Ta(111)/Sc2O2S(0001) interface
functional: r2SCAN+rVV10 with HSE06 band edges
remark: this method failed a lab check: a barrier's change between two metals on one substrate
n-SBH: 0.76 eV
p-SBH: 2.48 eV

Mg14CdZnO16 (space group Pmmm)
functional: r2SCAN
4d-projected electron count per Cd site in the occupied bands: 9.9
centroid of the occupied Cd 4d PDOS (E_VBM = 0): -7.40 eV
3d-projected electron count per Zn site in the occupied bands: 9.9
centroid of the occupied Zn 3d PDOS (E_VBM = 0): -5.21 eV
2p-projected electron count per O site in the occupied bands: 5.5
centroid of the occupied O 2p PDOS (E_VBM = 0): -3.29 eV

EuMoF6 (space group R-3)
functional: r2SCAN+U
mean net atomic charge of Eu from Bader analysis: 2.22 e
mean net atomic charge of Mo from Bader analysis: 2.32 e
mean net atomic charge of F from Bader analysis: -0.76 e

MnNi3Se4 (space group P-43m)
functional: MACE-MPA-0 (machine-learned potential)
volume: 19.4 Å³ per atom

Na2MnSnS4(123) slab (space group I-4)
functional: r2SCAN
remark: may be polar
E_surf: 0.53 J m-2

Ni2Mn3V(PO4)6 (space group P1)
functional: HSE06
size of the largest magnetic moment inside any manganese atomic sphere: 3.30 μ_B
size of the largest magnetic moment inside any nickel atomic sphere: 1.75 μ_B
size of the largest magnetic moment inside any vanadium atomic sphere: 0.79 μ_B

Ni6In2N (space group P4/mmm)
functional: r2SCAN
volume: 11.9 Å³ per atom

C6H16I2N2Pd (space group C2/c), at 3 GPa
functional: r2SCAN+rVV10
largest Pd–ligand distance in the first coordination shell: 2.107 Å
dilatation ΔV/V: -12.92 %